Computed values

According to r2SCAN, YCu4Sn (No. 216) has a unit cell volume of 376.6 Å³ and a number of formula units Z of 4. At the PBEsol level, face-centered cubic elemental cadmium shows a cell volume V of 83.86 Å³ and a number of atoms in the cell of 4.